Simulation summary

According to r²SCAN+rVV10, Nb₂CSe₂ (P3̄m1) has a volume of the conventional unit cell (5 atoms) of 86.85 Å³.
At the r²SCAN+rVV10 level, In2AsN (P21) shows a conventional cell volume (80 atoms) of 1709 Å³.
According to r²SCAN, Hf₂TaIr (P4/mmm) has a conventional cell volume (4 atoms) of 74.16 Å³.
At the r²SCAN level, Sr4Te3S (Pm-3m) shows a cell volume (8 atoms) of 283.9 Å³.
According to r²SCAN+D4, Lu3SeS (P4/nmm) has a conventional cell volume of 228.2 Å³ and a number of atoms in the cell of 10.
At the PET-OMat-S (machine-learned potential) level, β-cristobalite SiO₂ (I4̄2d) shows a cell volume V of 187.0 Å³ and a number of formula units Z of 4.
According to r²SCAN, Ag₇Cu (Fmmm) has a cell volume V of 531.5 Å³, a number of atoms in the cell of 32 and a volume per atom of 16.61 Å³.
At the PET-MAD-S 1.6+D3(BJ) (machine-learned potential) level, CH₃BrClF (Pnma) shows a volume of the unit cell of 398.8 Å³, a number of formula units Z of 4 and a volume per atom of 14.24 Å³.